First-principles data

Formula & Space group & Method & Result \\
\hline
Tl$_{2}$YbCl$_{4}$ & I4/mmm, #139 & HSE06 & cell volume V (14 atoms) 473.5 Å³; volume per atom 33.82 Å³ \\
Ta$_{4}$AlSi & I422, #97 & HSE06 & cell volume V (Z = 2) 197.9 Å³ \\